Compound & Space group & Functional & Remark & Formation energy [eV atom⁻¹] & lab value \\
\hline
Sc3SnO & Pm-3m & MACE-MPA-0 (machine-learned potential) & - & -1.58 & - \\
BaAu2Bi4 & P42/mnm & DFT-r2SCAN & - & -0.34 & - \\
potassium metaborate & R-3c & vdW-DF3-opt2 & - & -2.44 & formation enthalpy = -2.543 eV/atom (298.15 K) \\
strontium pyroantimonate & P-1 & DFT-r2SCAN & - & -2.13 & - \\
zinc(II) fluoride & Pa-3 & DFT-r2SCAN & - & -2.56 & ZnF2 (P42/mnm): formation enthalpy = -764.4 kJ/mol, or -2.641 eV/atom (298 K, fluorine bomb calorimetry) \\
KMgSb & P4/nmm & r2SCAN+rVV10 & - & -0.74 & - \\
La2Mo2Te5 & P4/mmm & r2SCAN+rVV10 & - & -0.92 & - \\
Na2ScInI4Br2 & P-1 & SevenNet-l3i5 (machine-learned potential) & - & -1.31 & - \\
Ti3B2S2 & P-6m2 & DFT-r2SCAN & - & -1.39 & - \\
TaMoS2Se2 & R3m & SG4 & doubtful: it includes the strain energy of another functional's geometry & -0.88 & - \\
K2IrH7 & C2/c & DFT-r2SCAN & - & -0.37 & - \\
MoNb2S6 & R-3 & rVV10 & - & -1.00 & - \\